Calculated properties

Formula	Symmetry	System	Theory	Remark	Result
Zn2Cd2SeTe3	R3m	2 + 2 superlattice	PBEsol	-	volume 29.5 Å^3/atom
Sr2NpO5	C2/c, No. 15	-	r2SCAN+U	-	magnitude of the Np spin magnetic moment with spin-orbit coupling 0.90 μ_B
CaFeTeO6	P312	-	r2SCAN+U	-	n-type DOS effective mass 2.0 mₑ; Nc at 300 K 6.9e+19 cm⁻³; energy separation to the next conduction band of the same spin 3.85 eV; separation between Ec↑ and Ec↓ 1.22 eV; valence-band hole effective mass 4.2 mₑ; effective hole mass for density of states calculations 3.1 mₑ
Mg3BAsO3	P63/mmc	-	SevenNet-l3i5 (machine-learned potential)	-	lowest zone-center optical phonon frequency (negative if imaginary) -226.6 cm^-1
ZrFe15Pt40	P1, No. 1	-	r2SCAN	-	G 67 GPa; modulus of elasticity 182 GPa
LaRhSi	P213, No. 198	-	r2SCAN	-	real part of the dielectric function at 633 nm -2.4; imaginary dielectric function ε2(633 nm) 22
CeHf7O16	P1, No. 1	at 300 K	r2SCAN	-	cubic anharmonic force as a percentage of the harmonic force at classical thermal displacements 12; percent of heat-carrying phonon scattering due to four-phonon processes 4; percentage of κ_lat carried by phonon coherences 11
WRh	Pmma, No. 51	+2.4% biaxial strain in the (010) plane, other dimensions held	HSE06	-	lowest zone-center optical phonon frequency (negative if imaginary) 19.14 cm^-1
MgCuP	P63/mmc, No. 194	-	r2SCAN	-	unit-cell edge length a 3.902 Å; unit-cell parameter c 7.041 Å
TlPaS3	R-3, No. 148	-	r2SCAN+rVV10	-	CBM effective mass 7.90 mₑ
CrMoP2	P-3m1, No. 164	3 + 3 superlattice	HSE06	-	volume 13.0 Å^3/atom
hafnon (HfSiO4)	-	nearest-neighbor H(i)–V(Hf) pair	HSE06	the host may rearrange around v_Hf–H_i(+1)	spin magnetic moment in the +1 charge state 0 μ_B
Ir(111) coating on Nb2O5(100)	-	-	r2SCAN+rVV10	-	interfacial separation 2.03 Å
Ba3P3I2	Pnma, No. 62	-	r2SCAN+rVV10	-	Fermi-level density of states 0.17 per eV per atom
LiBeSb	P63mc, No. 186	-	PBEsol	doubtful: two programs disagree under PBEsol	c-axis κ_lat at 300 K 14.83 W m⁻¹ K⁻¹
BaSrMgSi2O7	P21	N on O's site, site 2a at 0.35 0.33 0.74	HSE06	-	(+1/0) donor level above the valence band 0.85 eV; donor ionization energy (+1/0) 5.45 eV; acceptor ionization energy (0/-1) 2.48 eV; (0/-1) acceptor level below the conduction band 3.82 eV
Ti on Ga2AsP(001)	-	-	r2SCAN with HSE06 band edges	this method failed a lab check: a barrier's change between two contacts on one III–V crystal; this method failed a lab check: a barrier's change between two nitrides or other such compounds on Si or Ge	electron Schottky barrier 0.805 eV; hole Schottky barrier 1.00 eV
La3Ni2Rh4	P-1	-	r2SCAN	-	average Bader charge of La 1.29 e; average Bader charge of Ni -0.34 e; average Bader charge of Rh -0.80 e
NbCrMnAl	F-43m, No. 216	-	r2SCAN	-	solar absorptance at zero transmittance 45 %; visible light transmittance of a 10 nm film 15 %; mean ε2 over 800–2500 nm (interband only, no Drude term) 28
Sr3Ni2Cu2As4	P-3m1, No. 164	-	r2SCAN	-	unscreened plasma energy of the conduction electrons 2.94 eV; lowest bare plasma energy over all polarisations 0.21 eV; lowest plasmon frequency 14.11 eV; solar absorptance at zero transmittance 60 %; visible light transmittance of a 10 nm film 46 %; hyperbolic spectral bandwidth Δ(ħω) 0.40 eV
TaFeRuGa	F-43m	-	r2SCAN	-	average atomic basin volume of tantalum from Bader analysis 12.9 Å^3; average atomic basin volume of iron from Bader analysis 12.6 Å^3; average atomic basin volume of ruthenium from Bader analysis 17.3 Å^3; average atomic basin volume of gallium from Bader analysis 11.9 Å^3
Ga2TeSe	-	free-standing 2D crystal, two layers, turned 180°, Se over a hollow	r2SCAN	doubtful	valence band maximum below the vacuum level 5.04 eV
Zr5Te	Cmmm, No. 65	at 8 GPa	HISS	-	lowest zone-center optical phonon frequency (negative if imaginary) -99.38 cm^-1
TaNbPt	Fmmm, No. 69	on the lattice of TaNbNi	PBEsol	-	N(E) within ~0.2 eV of EF 0.800 states/eV per atom
Tl3GeTe3	R-3, No. 148	temperature: 600, bands: hse06, doping: 19	Boltzmann transport with scattering in proportion to the density of states (r2SCAN's bands fitted to HSE06's, with spin-orbit coupling)	-	thermoelectric power for 10¹⁹ electrons/cm³ at 600 K in the DOS scattering model -367 μV/K; Seebeck coefficient at 600 K and a hole concentration of 10¹⁹ cm⁻³ (scattering rate proportional to the DOS) 457 μV/K
V4O3F9	P1, No. 1	-	r2SCAN+U	-	depth of the opposite-spin VBM below the overall VBM 0.40 eV; energy of the other spin channel's band edge above the conduction band minimum 0.43 eV
Sn(100) on La2O3(0001) (A-type sesquioxide structure)	-	-	r2SCAN+rVV10	-	interfacial separation 2.46 Å
TiS contact to AlGaN2(10-10)	-	-	r2SCAN	-	interface energy per unit area 1.54 J/m²
LuPdCu3Sn	R3m	-	r2SCAN	-	crystal density 10.39 g/cm^3; E_hull (compound itself excluded from the hull) 28 meV per atom; cohesion energy 4.31 eV atom⁻¹; N(EF) 0.052 per eV per atom
YAsS(100)	Pnma, No. 62	-	r2SCAN	-	surface energy 0.56 J/m²
Fe5IrSi2	P-4m2, No. 115	-	r2SCAN	-	G 65 GPa
Cs3Eu4Cl12	Im-3, No. 204	-	HSE06	-	calculated band gap 0.00 eV